Computed values

At the derived from HSE06, and from the study of self-trapping (r2SCAN, with the carrier's self-interaction removed), with any spin-orbit correction level, triclinic K2ZnSb(SH)S3 (P-1, no. 2) shows a calculated separation of the self-trapped hole level from the CBM (any SOC correction included in the gap) of 2.73 eV.

At the derived from HSE06, and from the study of self-trapping (r2SCAN+rVV10, with the carrier's self-interaction removed), with any spin-orbit correction level, calcite-type indium borate shows a calculated separation of the self-trapped hole level from the CBM (any SOC correction included in the gap) of 3.38 eV.